First-principles data

According to DFT-r2SCAN, orthorhombic HgMg3S4 (Pmn2_1, no. 31) has a max. thickness-shear k² of 6.3 %, a thin-film piezo coefficient e31f (max.) of 0.49 C/m² and a maximum thin-film energy harvesting figure of merit of 3.1 GPa. At the DFT-r2SCAN level, orthorhombic strontium bismuth niobium oxide shows an index of refraction for a-polarized light of 2.326, a refractive index for polarisation parallel to the b-axis of 2.347 and a refractive index nc (E ∥ c) of 2.321. At the DFT-r2SCAN level, cubic AlIrTi2 (F-43m, no. 216) shows an elastic tensor component C11 of 243 GPa, an elastic tensor component C12 of 148 GPa and an elastic tensor component C44 of 115 GPa. At the DFT-r2SCAN level, CoSc2IO8 (Cmmm) shows a Vzz at the Co nucleus of 3.69 ×10²¹ V/m², a Co quadrupolar asymmetry parameter ηQ of 0.94, a Co quadrupolar coupling constant CQ (absolute value) of 37.5 MHz, a highest zero-field quadrupole resonance frequency of the Co nuclei of 7.27 MHz, a Vzz at the Sc nucleus of 2.59 ×10²¹ V/m² and a Sc quadrupolar asymmetry parameter ηQ of 0.71.